La2Pd2Pb (space group P4/mbm)
functional: DFT (r2SCAN)
calculated density: 9.17 g/cm3
ΔE vs. competing phases: -40 meV atom⁻¹
cohesion energy: 4.68 eV atom⁻¹
DOS at the Fermi level: 0.54 per eV per atom

Br₄Ca₃Pd (space group P3̄m1)
functional: r2SCAN+rVV10
calculated density: 3.76 g/cm3
ΔE vs. competing phases: 96 meV atom⁻¹
cohesion energy: 3.91 eV atom⁻¹

LuO₃Rh (space group Pnma)
functional: r2SCAN+rVV10
calculated density: 9.89 g/cm3
ΔE vs. competing phases: -43 meV atom⁻¹
cohesion energy: 6.26 eV atom⁻¹

Al₄C₄HoNa (space group P3̄m1)
functional: DFT (r2SCAN)
calculated density: 4.42 g/cm3
ΔE vs. competing phases: 54 meV atom⁻¹

C₂KNi (space group P4/mmm)
functional: r2SCAN+rVV10
calculated density: 2.32 g/cm3
ΔE vs. competing phases: 490 meV atom⁻¹
cohesion energy: 4.85 eV atom⁻¹

Cd₄Fe₁₆O₃₂V₃ (space group R3m)
functional: r2SCAN+U
calculated density: 5.26 g/cm3

AlLiTe₂ (space group R3m)
functional: r2SCAN+D3
calculated density: 4.15 g/cm3
ΔE vs. competing phases: 146 meV atom⁻¹

B₄MoU (space group Cmmm)
functional: DFT (r2SCAN)
calculated density: 9.88 g/cm3
DOS at the Fermi level: 0.388 per eV per atom